With r2SCAN, we obtain for tetragonal ZrCdAl2 [P4/mmm, #123] a unit cell volume (4 atoms) of 73.38 Å³.